Computed values

With r2SCAN, we obtain for ScIrRuB2 (No. 119) a bulk modulus B_0 of 184 GPa. With r2SCAN, we obtain for Ca2NiAl3 (No. 194) a bulk modulus B_0 of 69 GPa. With r2SCAN, we obtain for CaZrO3 (R3c) a bulk modulus B_0 of 156 GPa. Measurements on CaZrO3 (GdFeO3-type perovskite, Pnma) find a bulk modulus of 154 GPa (isothermal, from high-pressure compression). With r²SCAN+U, we obtain for TlCuF6 (No. 148) a bulk modulus B_0 of 39 GPa. Calculations on K3BiO4 (P2/c) with r2SCAN yield a bulk modulus B_0 of 50 GPa. Calculations on Y2OSe2 (No. 72) with r2SCAN yield a bulk modulus B_0 of 86 GPa. With r2SCAN, we obtain for La3Pd5Si (No. 74) a bulk modulus B_0 of 91 GPa. Calculations on Hf5Ga3 (No. 193) with r2SCAN yield a bulk modulus B_0 of 128 GPa. With r2SCAN, we obtain for HfV4B2 (No. 65) a bulk modulus B_0 of 203 GPa. With PBEsol, we obtain for Zr3ScV4Ge4 (No. 107) a bulk modulus B_0 of 152 GPa. Calculations on W2NiPt3 (No. 51) with r2SCAN yield a bulk modulus B_0 of 305 GPa. Calculations on Hf4C3N (No. 166) with r2SCAN yield a bulk modulus B_0 of 252 GPa. With r2SCAN, we obtain for CaZrN2 (No. 166) a bulk modulus B_0 of 175 GPa. With r2SCAN, we obtain for In2GeTe3 (No. 71) a bulk modulus B_0 of 48 GPa. Calculations on Ru6ZnSi (No. 123) with HSE06 yield a bulk modulus B_0 of 293 GPa. With r²SCAN+rVV10, we obtain for CaThP2 (No. 166) a bulk modulus B_0 of 75 GPa. Calculations on YSc4Pt5 (P4/mmm) with r2SCAN yield a bulk modulus B_0 of 144 GPa. Calculations on HgCd2Pt3Te6Cl6 (P-31m) with r²SCAN+rVV10 yield a bulk modulus B_0 of 30 GPa. Calculations on B8O (No. 160) with r2SCAN yield a bulk modulus B_0 of 217 GPa. Calculations on Ca2Y (No. 63) with r2SCAN yield a bulk modulus B_0 of 24 GPa. With r2SCAN, we obtain for Ca2Rh5B4 (No. 69) a bulk modulus B_0 of 171 GPa. Calculations on Zr6Nb3C2N7 (No. 166) with r2SCAN yield a bulk modulus B_0 of 275 GPa. With PBEsol, we obtain for Ba2Sc2Si2O (No. 139) a bulk modulus B_0 of 43 GPa. With r2SCAN, we obtain for CrMn2Si (Fm-3m) a bulk modulus B_0 of 289 GPa. With r²SCAN+rVV10, we obtain for Rb2TcBr6 (Fm-3m) a bulk modulus B_0 of 18 GPa. Calculations on Ca5Ge3O11 (No. 2) with r2SCAN yield a bulk modulus B_0 of 81 GPa. Calculations on Lu2SeS (P4/mmm) with PET-MAD-S 1.6 (machine-learned potential) yield a bulk modulus B_0 of 95 GPa. Calculations on Ca3Cu2O4Br2 (No. 139) with r²SCAN+rVV10 yield a bulk modulus B_0 of 58 GPa. With PBEsol, we obtain for BaAuGa3 (No. 107) a bulk modulus B_0 of 65 GPa. Calculations on TbNiZn (No. 189) with r2SCAN yield a bulk modulus B_0 of 95 GPa. Calculations on AgZnPdF6 (C2/c) with r2SCAN yield a bulk modulus B_0 of 52 GPa. With r2SCAN, we obtain for NbPdCu (P-6m2) a bulk modulus B_0 of 195 GPa.